Simulation summary

Rb2Au12Sn7 (P-3) was studied in r2SCAN, where its crystal density equals 11.44 g/cm3, its formation energy with respect to competing phases equals 14 meV/atom, its cohesive energy of the solid equals 3.30 eV/atom and its DOS(EF) equals 0.38 per eV per atom.
Within r2SCAN+rVV10, Si0.95Sr0.05O0.82N0.75 glass (remark: a learned potential made the glass) is found to have a volumetric mass density of 2.81 g/cm3.
orthorhombic platinum (Cmcm, #63) was studied in PBEsol, where its crystal density equals 21.41 g/cm3, its mean NN distance equals 2.718 Å, its unit cell dimension a equals 2.718 Å, its lattice constant b equals 4.728 Å, its lattice parameter c equals 4.710 Å and its closest interatomic contact involving platinum equals 2.718 Å. In experiments on Pt (native platinum, Fm-3m), the density is 21.45 g/cm³.
monoclinic C7H6Bi2 (P21, #4) was studied in HSE06+D3, where its crystal density equals 3.821 g/cm3, its mean NN distance equals 1.290 Å, its unit cell dimension a equals 8.610 Å, its lattice constant b equals 6.633 Å, its lattice parameter c equals 8.345 Å and its β angle of the conventional unit cell equals 112.1 °.
Y2Co2NiB6 (Cmmm) was studied in r2SCAN, where its crystal density equals 6.10 g/cm3, its formation energy with respect to competing phases equals 25 meV/atom, its cohesive energy of the solid equals 5.97 eV/atom and its DOS(EF) equals 0.33 per eV per atom.
Within r2SCAN, W7Mo (Im-3m) is found to have a crystal density of 18.06 g/cm3, a formation energy with respect to competing phases of 8 meV/atom, a cohesive energy of the solid of 7.67 eV/atom and a DOS(EF) of 0.38 per eV per atom.
rhombohedral tungsten diboride (R-3m, #166) was studied in r2SCAN, where its crystal density equals 12.43 g/cm3, its mean NN distance equals 1.936 Å, its unit cell dimension a equals 3.013 Å, its lattice parameter c equals 20.95 Å and its average bond length from W to its 10 closest atoms equals 2.342 Å. As measured, WB2 (hexagonal) has a density of 12.75 g/cm³.
tetragonal CoNi6Al (P4/mmm, #123) was studied in r2SCAN, where its crystal density equals 8.42 g/cm3.
Cs2Pb2(CO3)TeF2 (P-6m2) was studied in r2SCAN, where its crystal density equals 5.83 g/cm3, its formation energy with respect to competing phases equals 29 meV/atom and its cohesive energy of the solid equals 4.26 eV/atom.
Within r2SCAN, monoclinic Na3TbHfO5 (C2/m, #12) is found to have a crystal density of 6.22 g/cm3 and a formation energy with respect to competing phases of 27 meV/atom.
orthorhombic MgNb2O4 (Pbcn, #60) was studied in r2SCAN, where its crystal density equals 5.83 g/cm3, its formation energy with respect to competing phases equals -6 meV/atom and its cohesive energy of the solid equals 6.45 eV/atom.
hexagonal Hf2InN (P63/mmc, #194) was studied in HSE06, where its crystal density equals 12.03 g/cm3 and its formation energy with respect to competing phases equals -35 meV/atom.
Within HSE06+D3, orthorhombic HfTaN3 (Pnma, #62) is found to have a crystal density of 13.13 g/cm3 and a formation energy with respect to competing phases of 30 meV/atom.
1T-zirconium diselenide (P-3m1, #164) was studied in r2SCAN+rVV10, where its crystal density equals 5.38 g/cm3 and its cohesive energy of the solid equals 5.36 eV/atom. As measured, it has a density of 5.48 g/cm³ (hexagonal) and a cohesive energy of 5.09 eV per atom (heats of formation).
glassy Co55Fe35B10 (at.%) was studied in r2SCAN (remark: a learned potential made the glass), where its volumetric mass density equals 8.15 g/cm3.
Within r2SCAN+U, orthorhombic Ti21W2O48 (Amm2, #38) is found to have a crystal density of 4.66 g/cm3.